| compound | space group | method | plasma energy ħω_p [eV] | rms electron group velocity at E_F [×10⁵ m/s] | interconnect figure of merit ρλ [×10⁻¹⁶ Ω m²] | lowest plasma frequency ω_p [eV] | maximum plasma frequency [eV] | ρλ product along the best axis [×10⁻¹⁶ Ω m²] |
|---|---|---|---|---|---|---|---|---|
| SrMgAg₂Ga | No. 44 | r2SCAN | 5.42 | 6.96 | 12.8 | 4.82 | 5.79 | 12.2 |